Calculated properties

MgTaSbO$_6$ in Pbcn, No. 60 was studied in r2SCAN+rVV10, where its volume of the conventional unit cell equals 398.5 Å³ and its number of formula units Z equals 4.
Li$_2$LaSe$_2$I in P$\bar{3}$m1, No. 164 was studied in r²SCAN, where its cell volume V (Z = 1) equals 159.4 Å³.